DFT results

1. AlCWZr (P6$_3$mc, No. 186): DFT-PBE unit-cell volume (8 atoms) 120.5 Å³, volume per atom 15.07 Å³
2. AsNiRb (C2/m, No. 12): DFT-r2SCAN volume of the conventional unit cell (Z = 4) 333.7 Å³
3. Al$_5$GaN$_6$ (P31m, No. 157): PET-MAD-S 1.6 (machine-learned potential) volume of the unit cell (Z = 1) 126.9 Å³, volume per atom 10.58 Å³
4. Sb$_2$S$_3$ (antimony(III) sulfide) (C2/m, No. 12): SevenNet-0+D3(BJ) (machine-learned potential) cell volume V 461.8 Å³, number of atoms in the cell 20
5. Al3PSb2 (I4/mmm): PET-OMAD-S (machine-learned potential) volume of the unit cell (Z = 2) 249.0 Å³
6. Sc2MnAuC (P4/mmm): DFT-PBEsol (remark: not the ground state; doubtful: the cells may be in different spin or electronic states, so their differences needn't come from the stated change) unit cell volume 75.73 Å³, number of formula units Z 1, volume per atom 15.15 Å³
7. AgCCuY$_2$ (P4/mmm, No. 123): DFT-r2SCAN conventional cell volume (Z = 1) 94.37 Å³
8. YNbO$_4$ (yttrium orthoniobate) (Cmcm, No. 63): r2SCAN+U unit cell volume (24 atoms) 389.8 Å³, volume per atom 16.24 Å³
9. La2Au6Si3 (P-62m): DFT-r2SCAN volume of the unit cell (Z = 1) 226.3 Å³
10. YP (yttrium monophosphide) (Fm$\bar{3}$m, No. 225): PET-OMat-S (machine-learned potential) cell volume (8 atoms) 182.5 Å³
11. O$_6$Sn$_2$TiZr (Amm2, No. 38): DFT-PBE volume of the conventional unit cell 291.2 Å³, number of atoms in the cell 20
12. B$_9$BaLiO$_{15}$ (R$\bar{3}$c, No. 167): SCAN unit cell volume (hexagonal axes, 156 atoms) 1782 Å³